Computed values

Crystal	Space group	Method	Result
Y2NiGe	P2_1/m, monoclinic	PBEsol	unit-cell volume (8 atoms) 168.2 Å³
Nb6PtPd	P4/mmm, tetragonal	PBE	unit cell volume 138.4 Å³; number of atoms in the cell 8; volume per atom 17.30 Å³
BaSnNbN3	C2, monoclinic	r2SCAN	unit cell volume 460.6 Å³; number of formula units Z 4; volume per atom 19.19 Å³
GaAlS3	Cmc21	rev-vdW-DF2	unit cell volume (Z = 4) 393.0 Å³
MoTiCN	Pm	PBEsol	cell volume V (8 atoms) 78.68 Å³; volume per atom 9.836 Å³
NiPd2O4	C2/m, monoclinic	PBE+U	unit cell volume 338.2 Å³; number of formula units Z 4
B2 MgAu	Pm-3m, cubic	r2SCAN	cell volume (Z = 1) 34.89 Å³
CdHgZn2Te2Se2	P1	PBEsol	volume of the unit cell (8 atoms) 223.3 Å³
ScMnRuSi2	I-4m2	r2SCAN+rVV10	volume of the unit cell (Z = 2) 152.2 Å³
half-Heusler ScPtSb	F-43m, cubic	PET-OMat-S (machine-learned potential)	unit cell volume 260.9 Å³; number of formula units Z 4; volume per atom 21.74 Å³
V4Mo2N3	C2, monoclinic	LDA	cell volume 191.5 Å³; number of atoms in the cell 18
CaRu2BGe2	P4/mmm, tetragonal	PBEsol	cell volume V 93.27 Å³; number of atoms in the cell 6; volume per atom 15.55 Å³